At the r²SCAN+U level, orthorhombic hexavanadium tridecaoxide (Fmmm, orthorhombic) shows an elastic constant (C44) of 51.4 GPa, an elastic constant (C55) of 66.4 GPa and an elastic constant (C66) of 54.0 GPa.
According to r2SCAN, cubic Cs3BiO3 (P2_13, cubic) has a powder d of 0.16 pm/V, a largest d with pump and harmonic polarised alike of 0.22 pm/V, a refractive index of 1.84 and a Miller ratio of 0.012 pm/V.